r2SCAN+U run on orthorhombic GdCrO3 finished: unit cell volume = 223.8 Å³, number of atoms in the cell = 20
PET-OMat-S (machine-learned potential) run on Nb2Ta5 (space group R-3m) finished: unit cell volume (hexagonal axes, Z = 3) = 383.7 Å³, volume per atom = 18.27 Å³
r2SCAN run on LiTb4Ni (space group F-43m) finished: unit cell volume = 2484 Å³, number of atoms in the cell = 96
PBEsol run on ZrMoV4 (space group F-43m) finished: unit cell volume (24 atoms) = 356.8 Å³
optB88-vdW run on Sn2S2SeTe (space group P3m1) finished: unit cell volume = 161.9 Å³, number of formula units Z = 1, volume per atom = 26.99 Å³
r2SCAN+U run on Fr2CoF6 (space group Fm-3m) finished: unit cell volume (36 atoms) = 755.6 Å³, volume per atom = 20.99 Å³
MACE-MPA-0 (machine-learned potential) run on BaSbP2 (space group C2/m) finished: unit cell volume (16 atoms) = 451.8 Å³
r2SCAN+rVV10 run on Cs5PdAuO2 (space group P4/mmm) finished: unit cell volume (Z = 1) = 321.0 Å³